Calculated properties

[r2SCAN] Ca2AsI in R-3m, #166: lattice thermal conductivity in its best direction at 300 K by the Boltzmann equation in r2SCAN = 2.57 W/(m K)
[r2SCAN+rVV10] 4H-AlN: lattice thermal conductivity in its best direction at 300 K by the Boltzmann equation in r2SCAN = 263.35 W/(m K)
[r2SCAN] AlAsO4 in I-4, #82: lattice thermal conductivity in its best direction at 300 K by the Boltzmann equation in r2SCAN = 8.39 W/(m K)
[r2SCAN] Zn2CdMg2S5 in I-4m2, #119: lattice thermal conductivity in its best direction at 300 K by the Boltzmann equation in r2SCAN = 10.74 W/(m K)
[r2SCAN+rVV10] NaLaO2 in I41/amd, temperature: 300: lattice thermal conductivity in its best direction at 300 K by the Boltzmann equation in r2SCAN = 5.07 W/(m K), mean lattice thermal conductivity with one isotope of each element at 300 K by the Boltzmann equation in r2SCAN = 4.94 W/(m K), share of the heat-carrying phonons' scattering that is by four-phonon collisions at 300 K by the Boltzmann equation in r2SCAN = 17.0 %, free path beyond which half of the heat is carried at 300 K by the Boltzmann equation in r2SCAN = 38.2 nm, lattice thermal conductivity along a at 300 K by the Boltzmann equation in r2SCAN = 5.07 W/(m K), lattice thermal conductivity along b at 300 K by the Boltzmann equation in r2SCAN = 5.07 W/(m K)
[r2SCAN] ringwoodite (Mg2SiO4): lattice thermal conductivity in its best direction at 300 K by the Boltzmann equation in r2SCAN = 33.37 W/(m K), ratio of the lattice thermal conductivity to the linear expansion at 300 K in r2SCAN = 5.05 MW/m
[r2SCAN] Y2ZrO5 in P21/c, temperature: 300: lattice thermal conductivity in its best direction at 300 K by the Boltzmann equation in r2SCAN = 2.13 W/(m K), mean lattice thermal conductivity with one isotope of each element at 300 K by the Boltzmann equation in r2SCAN = 1.80 W/(m K), share of the heat-carrying phonons' scattering that is by four-phonon collisions at 300 K by the Boltzmann equation in r2SCAN = 14.8 %, free path beyond which half of the heat is carried at 300 K by the Boltzmann equation in r2SCAN = 10.6 nm, lattice thermal conductivity along a at 300 K by the Boltzmann equation in r2SCAN = 1.74 W/(m K), lattice thermal conductivity along b at 300 K by the Boltzmann equation in r2SCAN = 2.13 W/(m K)
[r2SCAN+D4] Si3C2S2 in P-4m2, #115, temperature: 300: lattice thermal conductivity in its best direction at 300 K by the Boltzmann equation in r2SCAN = 163.57 W/(m K), mean lattice thermal conductivity with one isotope of each element at 300 K by the Boltzmann equation in r2SCAN = 120.24 W/(m K), share of the heat-carrying phonons' scattering that is by four-phonon collisions at 300 K by the Boltzmann equation in r2SCAN = 3.9 %, free path beyond which half of the heat is carried at 300 K by the Boltzmann equation in r2SCAN = 212.7 nm, lattice thermal conductivity along a at 300 K by the Boltzmann equation in r2SCAN = 163.57 W/(m K), lattice thermal conductivity along b at 300 K by the Boltzmann equation in r2SCAN = 163.57 W/(m K)
[r2SCAN] CdMg3S4 in Pmn2_1, #31, temperature: 300: lattice thermal conductivity in its best direction at 300 K by the Boltzmann equation in r2SCAN = 9.70 W/(m K), mean lattice thermal conductivity with one isotope of each element at 300 K by the Boltzmann equation in r2SCAN = 9.25 W/(m K), share of the heat-carrying phonons' scattering that is by four-phonon collisions at 300 K by the Boltzmann equation in r2SCAN = 9.8 %, free path beyond which half of the heat is carried at 300 K by the Boltzmann equation in r2SCAN = 136.1 nm, lattice thermal conductivity along a at 300 K by the Boltzmann equation in r2SCAN = 9.35 W/(m K), lattice thermal conductivity along b at 300 K by the Boltzmann equation in r2SCAN = 7.90 W/(m K)
[r2SCAN] Cd3MgTe4 in I-42m, #121, temperature: 300, grain: 20: lattice thermal conductivity in its best direction at 300 K by the Boltzmann equation in r2SCAN = 4.56 W/(m K), mean lattice thermal conductivity with one isotope of each element at 300 K by the Boltzmann equation in r2SCAN = 4.57 W/(m K), share of the heat-carrying phonons' scattering that is by four-phonon collisions at 300 K by the Boltzmann equation in r2SCAN = 24.5 %, free path beyond which half of the heat is carried at 300 K by the Boltzmann equation in r2SCAN = 189.4 nm, lattice thermal conductivity along a at 300 K by the Boltzmann equation in r2SCAN = 4.56 W/(m K), lattice thermal conductivity along b at 300 K by the Boltzmann equation in r2SCAN = 4.56 W/(m K)
[r2SCAN] InZnAsSe in R3m, #160: lattice thermal conductivity in its best direction at 300 K by the Boltzmann equation in r2SCAN = 9.19 W/(m K)
[r2SCAN+rVV10] chalcopyrite CdSnP2 in I-42d: lattice thermal conductivity in its best direction at 300 K by the Boltzmann equation in r2SCAN = 17.03 W/(m K), rise in the lattice thermal conductivity in r2SCAN with dispersion forces at 300 K with one isotope of each element = 4.56 %
[r2SCAN] MgScCN3 in R3m, #160, temperature: 300: lattice thermal conductivity in its best direction at 300 K by the Boltzmann equation in r2SCAN = 16.04 W/(m K), mean lattice thermal conductivity with one isotope of each element at 300 K by the Boltzmann equation in r2SCAN = 14.47 W/(m K), share of the heat-carrying phonons' scattering that is by four-phonon collisions at 300 K by the Boltzmann equation in r2SCAN = 22.1 %, free path beyond which half of the heat is carried at 300 K by the Boltzmann equation in r2SCAN = 19.0 nm, lattice thermal conductivity along a at 300 K by the Boltzmann equation in r2SCAN = 16.04 W/(m K), lattice thermal conductivity along b at 300 K by the Boltzmann equation in r2SCAN = 16.04 W/(m K)
[r2SCAN] Pd6ZrO8 in Fm-3m, temperature: 300: lattice thermal conductivity in its best direction at 300 K by the Boltzmann equation in r2SCAN = 18.83 W/(m K), mean lattice thermal conductivity with one isotope of each element at 300 K by the Boltzmann equation in r2SCAN = 20.06 W/(m K), share of the heat-carrying phonons' scattering that is by four-phonon collisions at 300 K by the Boltzmann equation in r2SCAN = 4.7 %, free path beyond which half of the heat is carried at 300 K by the Boltzmann equation in r2SCAN = 139.8 nm, lattice thermal conductivity along a at 300 K by the Boltzmann equation in r2SCAN = 18.83 W/(m K), lattice thermal conductivity along b at 300 K by the Boltzmann equation in r2SCAN = 18.83 W/(m K)